DFT results

PbZn₃TeSe₃ [Pm, no. 6] | r²SCAN | theoretical band gap: 1.29 eV
zincblende boron nitride, migration of the C_N–V_N pair, neutral | HSE (remark: this method missed its lab check) | migration barrier (in all three dimensions): 7.29 eV
yttrium pentaphosphide (YP₅) [P2₁/m, no. 11], +1.6% axial strain in the [010] direction | SG4 | lowest optical phonon at the zone centre (negative if imaginary): 102.2 cm⁻¹
Sc₂InS [R3m, no. 160] | r²SCAN | states at the Fermi level per eV per atom of its element (Sc 3d): 0.71 | states at the Fermi level per eV per atom of its element (In 5s): 0.036 | states at the Fermi level per eV per atom of its element (In 5p): 0.22 | states at the Fermi level per eV per atom of its element (S 3p): 0.024
BaSrLa₂CoTe₂O₁₂ [R3, no. 146] | GGA-PBEsol (remark: doubtful: the gap is so narrow that the bands may be inverted) | mean electron effective mass: 5.22 electron masses
cubic zirconium vanadate [Pa3̄, no. 205], holes | r2SCAN+SOC (remark: The holes are so heavy that they may hop rather than move in bands, which the calculation assumes) | Seebeck coefficient at 900 K (doping 1e+18 per cm³): 837 μV/K | Seebeck coefficient at 900 K (doping 1e+19 per cm³): 638 μV/K | Seebeck coefficient at 900 K (doping 1e+20 per cm³): 440 μV/K | Seebeck coefficient at 900 K (doping 1e+21 per cm³): 240 μV/K
LuGaO₃ [P6₃cm, no. 185] | r2SCAN0 | theoretical least direct gap: 5.82 eV | theoretical band gap with spin-orbit coupling: 5.80 eV | density: 8.34 g/cm³ | energy above competing phases: 20 meV/atom [measured: LuGaO3 (phase not stated): density = 8.8 g/cm³]
B2PN [R3m] | PET-OMAD-S (machine-learned potential) (remark: without LO-TO splitting) | highest zone-center phonon frequency: 994 cm⁻¹
europium(II) iodide (EuI₂) [Pnma, no. 62] | r2SCAN+rVV10 shifted to the HSE06 gap | onset of direct absorption at 1 per μm: 3.40 eV | theoretical onset above band gap: 0.14 eV | onset of direct absorption at 10 per μm: 3.55 eV | direct absorption at 589 nm: 0.00 per μm | efficiency of an ideal solar cell 0.5 μm thick by direct absorption: 1.8 %
Hf2Co3Si4 [P21/c] | r²SCAN | density of states within about 0.4 eV of the Fermi level: 0.434 states/eV per atom
Mg₄PdGa₃ [P4/mmm, no. 123] | r²SCAN | shear modulus: 16.3 GPa | Young's modulus: 45.0 GPa | Poisson ratio: 0.38 | density: 4.86 g/cm³ | hydrostatic bulk modulus: 63.9 GPa | universal anisotropy index: 18
CaLaGa [P63/mmc] | r²SCAN | quadrupole coupling size (La): 27.7 MHz | highest NQR line (La): 5.93 MHz | field gradient Vzz (Ga): -0.04 ×10²¹ V/m²